Computed values

Nb2Mo5 (C2/m) was studied in r2SCAN, where its elastic Debye temperature equals 432.9 K.

Within PBEsol, Pb3Sn2HgTe6 (C2/m, No. 12) is found to have an elastic Debye temperature of 161.6 K.